DFT results

Task: estimate the r2SCAN result for AgSn (space group I4/m).
Answer: conventional cell volume (16 atoms) 360.7 Å³

Q: What does PBEsol give for FeNi<sub>2</sub> (space group I4/mmm)?
A: The volume of the unit cell (6 atoms) is 63.77 Å³ and the volume per atom is 10.63 Å³.

Q: What does PET-OMAD-S+D3(BJ) (machine-learned potential) give for ordered LiGaSTe<sub>0.5</sub>Se<sub>0.5</sub> (space group C2)?
A: The unit-cell volume is 344.5 Å³ and the number of atoms in the cell is 16.

Q: What does r2SCAN give for GaTi2SiN5 (space group P21/c)?
A: The conventional cell volume (Z = 8) is 818.6 Å³.